Simulation summary

With HSEsol+SOC, we obtain for PdSi in P4/nmm, No. 129 a minimum optical phonon frequency ω_min at the Γ point (imaginary modes negative) of 145.2 cm⁻¹.
With r2SCAN+rVV10 with HSE06 band edges, we obtain for a WTe₂(001) (Pmn2₁)/HfZrO₄(110) (P-1) [baddeleyite (110)] stack (remark: this method failed a lab check: a barrier's change between two metals on one substrate) a Φ_Bn of 3.27 eV and a Φ_Bp of 2.09 eV.
Calculations on a substitutional chlorine impurity at the sulfur site (Cl_S) in ZnP₂S₆ in C2/c, No. 15 (site 8f at 0.11 0.09 0.59, in the growth that favours it most) with r2SCAN with HSE06 band edges yield a defect formation energy of the +1 charge state for E_F at the valence band edge of -0.48 eV, a defect formation energy of the 0 charge state for E_F at the valence band edge of 1.35 eV and a defect formation energy of the -1 charge state for E_F at the valence band edge of 2.68 eV.
With r²SCAN, we obtain for Ti₃In in Pm-3n, No. 223 a plasma energy ħω_p of 1.98 eV, an rms band velocity at the Fermi level of 1.53 ×10⁵ m/s and a resistivity–mean free path product (ρλ) of 21.4 ×10⁻¹⁶ Ω m².
With r²SCAN, we obtain for KPuO₂(NO₃)₃ in C2/c, No. 15 a μ_0M of 0.10 T.
Calculations on CoNiCuAl in P4mm (on the lattice of RuNiCuAl) with GGA-PBEsol yield an electronic density of states near the Fermi level (within about 0.2 eV) of 1.070 states/eV per atom, a mean magnitude of the group velocity on the Fermi surface of 2.246 10⁵ m/s, a near-E_F spin polarization of -64.15 % and a maximum local spin moment of 1.706 Bohr magnetons.
Calculations on CaZrPt₂As₂ in P6₃/mmc, No. 194 with r²SCAN yield a ħω_p (intraband, unscreened) of 3.17 eV, an unscreened plasma energy (minimum over polarisation directions) of 3.09 eV, a lowest volume plasmon energy E_p of 14.57 eV, an absorptance averaged over the solar spectrum in the opaque limit of 57 %, a visible light transmission (VLT) through a 10 nm film of 41 % and a hyperbolic bandwidth of 0.00 eV.
Calculations on Rb₃Na₂CuF₉ in P-3m1, No. 164 with r²SCAN yield a magnitude of C_Q(Cu) of 0.392 MHz and a max. NQR freq. (Cu) of 0.196 MHz.
With r²SCAN, we obtain for Mg2MnTi3S8 in R-3m (remark: metallic, and in good metals electrons carry most of the heat) a Pugh's ductility index (B/G) of 2.94, a longitudinal speed of sound of 6.22 km s⁻¹, a transverse sound velocity of 3.01 km s⁻¹, an average speed of sound of 3.38 km s⁻¹, a Debye characteristic temperature of 371 K and a minimum lattice thermal conductivity of 0.93 W/(m·K).
Calculations on SrCaMg4Pt2 in Amm2 with r²SCAN yield a magnitude of C_Q(Ca) of 3.14 MHz and a max. NQR freq. (Ca) of 0.621 MHz.
With r2SCAN with HSE06 band edges, we obtain for a substitutional iron impurity at the barium site (Fe_Ba) in Ba₂NH in R-3m, No. 166 (in the growth that favours it most) (remark: further charges may be stable) a defect formation energy of the +1 charge state for E_F at the valence band edge of 0.07 eV.
With GGA-PBEsol, we obtain for Cs₂NaLi₂Br₅ in P1, No. 1 (+3% uniaxial strain along [100], other dimensions held) an electron band mass of 0.37 m_0.